Calculated properties

Formula & Symmetry & Functional & Result \\
\hline
TiVZn₄ & P4/mmm, tetragonal & r2SCAN & magnitude of CQ(V) 2.94 MHz; position of the highest-frequency peak in the vanadium NQR spectrum 0.592 MHz \\
Mn2ScInO6 & R3 & r²SCAN+U & magnitude of CQ(In) 95.3 MHz; position of the highest-frequency peak in the indium NQR spectrum 15.9 MHz \\
CaNiSn3 & Cmmm & r2SCAN & magnitude of CQ(Ni) 12.9 MHz; position of the highest-frequency peak in the nickel NQR spectrum 6.50 MHz \\
BaNi3V2O8(OH)2 & R-3m & r²SCAN+U & magnitude of CQ(Ni) 36.2 MHz; position of the highest-frequency peak in the nickel NQR spectrum 18.1 MHz; Vzz(V) -0.55 ×10²¹ V/m²; electric field gradient asymmetry η at the vanadium nucleus 0.05; magnitude of CQ(V) 0.686 MHz; position of the highest-frequency peak in the vanadium NQR spectrum 0.147 MHz \\
Eu2MgVO6 & C2/m & r2SCAN & magnitude of CQ(V) 1.19 MHz; position of the highest-frequency peak in the vanadium NQR spectrum 0.235 MHz \\
Fe₂Pd₂Rh & C2/m, monoclinic & r2SCAN & magnitude of CQ(Pd) 27.7 MHz; position of the highest-frequency peak in the palladium NQR spectrum 7.94 MHz \\
Ga₃La₂Pd₂ & C2/m, monoclinic & r2SCAN & magnitude of CQ(Pd) 132 MHz; position of the highest-frequency peak in the palladium NQR spectrum 36.4 MHz \\
Br₆LiPuSr & P3̄1c, trigonal & r²SCAN+U & magnitude of CQ(Sr) 1.80 MHz; position of the highest-frequency peak in the strontium NQR spectrum 0.299 MHz; Vzz(Br) -9.85 ×10²¹ V/m²; electric field gradient asymmetry η at the bromine nucleus 0.90; magnitude of CQ(Br) 73.5 MHz; position of the highest-frequency peak in the bromine NQR spectrum 41.4 MHz \\
Rb2CuMnI6 & Cm & r²SCAN+U+rVV10 & magnitude of CQ(Mn) 28.6 MHz; position of the highest-frequency peak in the manganese NQR spectrum 8.55 MHz \\
Ca₂Cu₃PdSb₄ & P4̄m2, tetragonal & r2SCAN & magnitude of CQ(Pd) 6.68 MHz; position of the highest-frequency peak in the palladium NQR spectrum 2.01 MHz \\
ordered Ba₀.₅Sr₀.₅In₃ & Pmm2, orthorhombic & r2SCAN & magnitude of CQ(Sr) 10.4 MHz; position of the highest-frequency peak in the strontium NQR spectrum 1.73 MHz \\
Na2La2PaSe6 & C2/m & r²SCAN+rVV10 & magnitude of CQ(La) 28.1 MHz; position of the highest-frequency peak in the lanthanum NQR spectrum 6.01 MHz \\
LaMoO₄ & I4₁/a, tetragonal & r²SCAN+U & magnitude of CQ(Mo) 2.08 MHz; position of the highest-frequency peak in the molybdenum NQR spectrum 0.624 MHz; Vzz(O) 3.97 ×10²¹ V/m²; electric field gradient asymmetry η at the oxygen nucleus 0.99; magnitude of CQ(O) 2.46 MHz; position of the highest-frequency peak in the oxygen NQR spectrum 0.652 MHz \\
LiMnS₅Y₂ & Cmc2₁, orthorhombic & r2SCAN & magnitude of CQ(Mn) 24.8 MHz; position of the highest-frequency peak in the manganese NQR spectrum 7.36 MHz \\
AsIrSr & P2₁3, cubic & r2SCAN & magnitude of CQ(As) 50.9 MHz; position of the highest-frequency peak in the arsenic NQR spectrum 25.4 MHz \\
BaF₆LiSc & P3̄1c, trigonal & r2SCAN & magnitude of CQ(Ba) 39.0 MHz; position of the highest-frequency peak in the barium NQR spectrum 19.5 MHz; Vzz(Sc) 0.23 ×10²¹ V/m²; electric field gradient asymmetry η at the scandium nucleus 0.00; magnitude of CQ(Sc) 1.24 MHz; position of the highest-frequency peak in the scandium NQR spectrum 0.266 MHz \\
AlC₂Mo₂Ti MAX phase & - & r2SCAN & magnitude of CQ(Mo) 1.20 MHz; position of the highest-frequency peak in the molybdenum NQR spectrum 0.359 MHz; Vzz(Al) -4.07 ×10²¹ V/m²; electric field gradient asymmetry η at the aluminum nucleus 0.00; magnitude of CQ(Al) 14.4 MHz; position of the highest-frequency peak in the aluminum NQR spectrum 4.33 MHz \\
Ce2SbON & I-4m2 & r2SCAN & magnitude of CQ(O) 0.177 MHz; position of the highest-frequency peak in the oxygen NQR spectrum 0.053 MHz; Vzz(N) 0.40 ×10²¹ V/m²; electric field gradient asymmetry η at the nitrogen nucleus 0.00; magnitude of CQ(N) 0.198 MHz; position of the highest-frequency peak in the nitrogen NQR spectrum 0.148 MHz \\
CuInSn₄ & C2/c, monoclinic & r2SCAN & magnitude of CQ(In) 116 MHz; position of the highest-frequency peak in the indium NQR spectrum 18.0 MHz \\
CrO₆SeSr & C2, monoclinic & r2SCAN & magnitude of CQ(Cr) 26.1 MHz; position of the highest-frequency peak in the chromium NQR spectrum 13.1 MHz; Vzz(Se) 6.81 ×10²¹ V/m²; electric field gradient asymmetry η at the selenium nucleus 0.08 \\
LiFeMoO4Cl & P21/m & r²SCAN+U & magnitude of CQ(Cl) 16.8 MHz; position of the highest-frequency peak in the chlorine NQR spectrum 8.47 MHz \\
chalcostibite CuS₂Sb & - & r²SCAN+rVV10 & magnitude of CQ(Sb) 321 MHz; position of the highest-frequency peak in the antimony NQR spectrum 96.1 MHz \\
AlTa₂Zn & Amm2, orthorhombic & r2SCAN & magnitude of CQ(Al) 6.33 MHz; position of the highest-frequency peak in the aluminum NQR spectrum 1.86 MHz \\
AgCCrSc₂ & P4/mmm, tetragonal & r2SCAN & magnitude of CQ(Cr) 55.2 MHz; position of the highest-frequency peak in the chromium NQR spectrum 27.6 MHz; Vzz(Ag) 6.57 ×10²¹ V/m²; electric field gradient asymmetry η at the silver nucleus 0.00; Vzz(C) -2.14 ×10²¹ V/m²; electric field gradient asymmetry η at the carbon nucleus 0.00 \\
F₃Li₃NiO & P4/mmm, tetragonal & r²SCAN+U & magnitude of CQ(O) 4.06 MHz; position of the highest-frequency peak in the oxygen NQR spectrum 1.22 MHz \\
Ba2PtIn6 & P-3m1 & r2SCAN & magnitude of CQ(In) 219 MHz; position of the highest-frequency peak in the indium NQR spectrum 36.4 MHz \\
Zr2Pd2Ag & P4/mbm & r2SCAN & magnitude of CQ(Pd) 151 MHz; position of the highest-frequency peak in the palladium NQR spectrum 44.6 MHz; Vzz(Ag) 9.54 ×10²¹ V/m²; electric field gradient asymmetry η at the silver nucleus 0.00 \\
Bi₃Ca₂Sr₃ & P6₃/mcm, hexagonal & r²SCAN+rVV10 & magnitude of CQ(Ca) 0.222 MHz; position of the highest-frequency peak in the calcium NQR spectrum 0.047 MHz; Vzz(Bi) -19.5 ×10²¹ V/m²; electric field gradient asymmetry η at the bismuth nucleus 0.05; magnitude of CQ(Bi) 199 MHz; position of the highest-frequency peak in the bismuth NQR spectrum 33.2 MHz \\
Mg₁₄SbZn & Amm2, orthorhombic & r2SCAN & magnitude of CQ(Sb) 41.5 MHz; position of the highest-frequency peak in the antimony NQR spectrum 11.9 MHz \\
F₈H₂LiPt & P1̄, triclinic & r²SCAN+rVV10 & magnitude of CQ(H) 0.255 MHz; position of the highest-frequency peak in the hydrogen NQR spectrum 0.192 MHz \\
LaMg₈Pd₄ & I4/mmm, tetragonal & r2SCAN & magnitude of CQ(Pd) 141 MHz; position of the highest-frequency peak in the palladium NQR spectrum 41.1 MHz \\
Br₆CsKV & Cm, monoclinic & r²SCAN+U+rVV10 & magnitude of CQ(K) 0.478 MHz; position of the highest-frequency peak in the potassium NQR spectrum 0.268 MHz; Vzz(V) 8.73 ×10²¹ V/m²; electric field gradient asymmetry η at the vanadium nucleus 0.07; magnitude of CQ(V) 11.0 MHz; position of the highest-frequency peak in the vanadium NQR spectrum 2.35 MHz \\